{"compound": "Na2HfGe2O7", "space_group": "P-1, No. 2", "method": "hybrid DFT (HSE06)", "calculated energy band gap [eV]": 5.59}
{"compound": "ordered Zn0.2Hg0.8S0.8Se0.2", "space_group": "P1, No. 1", "system": "cell parameters taken from ZnCd4S4Se", "method": "N12", "remark": "doubtful: the gap is so narrow that the bands may be crossed or inverted", "calculated energy band gap [eV]": 0.06}
{"compound": "LaNiCuSi2", "space_group": "I-4m2, No. 119", "method": "TM", "calculated energy band gap [eV]": 0.00}
{"compound": "PtTe5", "space_group": "P2/m, No. 10", "method": "hybrid DFT (HSE06)", "calculated energy band gap [eV]": 0.00}
{"compound": "CrPd9Sb2", "space_group": "P4/mmm, No. 123", "method": "hybrid DFT (HSE06)", "calculated energy band gap [eV]": 0.00}
{"compound": "C21H15FO", "space_group": "C2", "method": "hybrid DFT (HSE06)", "calculated energy band gap [eV]": 3.13}
{"compound": "Pd3Zn", "space_group": "Pm-3m, No. 221", "system": "biaxially strained by +1.5% in the (001) plane, cell otherwise fixed", "method": "HSE12", "calculated energy band gap [eV]": 0.00}
{"compound": "Sc2Rh3Ir3", "space_group": "Pmmm, No. 47", "method": "hybrid DFT (HSE06)", "calculated energy band gap [eV]": 0.00}
{"compound": "lead sulphide", "space_group": "Cmcm, No. 63", "method": "r2SCAN+rVV10", "calculated energy band gap [eV]": 1.33, "experiment": "PbS (phase not stated): band gap = 0.4 eV (298 K, depends on assumed effective masses, p-n junction measurements)"}
{"compound": "OsHCl6", "space_group": "C2/m, No. 12", "system": "under 2 GPa pressure", "method": "DFT-PBEsol", "calculated energy band gap [eV]": 0.22}
{"compound": "NaPb2CrCl8", "space_group": "P2/m", "method": "r2SCAN+U+rVV10", "calculated energy band gap [eV]": 2.16}
{"compound": "Tl2PdI4", "space_group": "P4/mmm, No. 123", "method": "hybrid DFT (HSE06)", "calculated energy band gap [eV]": 1.18}